We ran GGA-PBEsol on TiMoMnRu3Ga2 (space group Cmme, orthorhombic) and found that its net magnetic moment μ is 0.12 μB per atom.
We ran r2SCAN+rVV10 on Au(111) on Ga2O3(01−12) (corundum structure) (remark: this method failed a lab check: a work of adhesion's change between two substrates) and found that its Young's contact angle is 95.3 °.